Calculated properties

FeSr2O4 [No. 139] was studied in DFT-r2SCAN, where its volume of the unit cell (14 atoms) equals 182.6 Å³ and its volume per atom equals 13.04 Å³.
Within HSEsol, caesium tetrabromozincate (Cs2ZnBr4) [No. 62] is found to have a cell volume V of 1053 Å³ and a number of atoms in the cell of 28.